{"formula": "LaFeMoO6", "sg": "P21/m", "xc": "r2SCAN+U", "conventional cell volume (18 atoms) [Å³]": 234.9}
{"formula": "trigonal Sb3GaAs4", "sg": "No. 156", "xc": "PET-MAD-S 1.6 (machine-learned potential)", "cell volume [Å³]": 234.9, "number of formula units Z": 1}
{"formula": "orthorhombic Cu2SiTeSe2", "sg": "No. 44", "xc": "r2SCAN meta-GGA", "conventional cell volume [Å³]": 268.9, "number of formula units Z": 2, "volume per atom [Å³]": 22.41}
{"formula": "orthorhombic CaThB2N2", "sg": "No. 38", "xc": "r2SCAN meta-GGA", "unit cell volume (Z = 2) [Å³]": 155.3}
{"formula": "rhombohedral Sr6PdPt", "sg": "No. 148", "xc": "r2SCAN meta-GGA", "cell volume (hexagonal axes, 24 atoms) [Å³]": 1035}
{"formula": "monoclinic FeRuIr4", "sg": "No. 10", "xc": "PET-OMat-S (machine-learned potential)", "cell volume V (6 atoms) [Å³]": 82.94, "volume per atom [Å³]": 13.82}
{"formula": "monoclinic Pt3Pd6TlCd2", "sg": "No. 12", "xc": "HSE12s", "conventional cell volume (24 atoms) [Å³]": 386.9}
{"formula": "tetragonal SrNiSn3", "sg": "No. 107", "xc": "DFT (PBEsol)", "unit cell volume [Å³]": 239.8, "number of atoms in the cell": 10}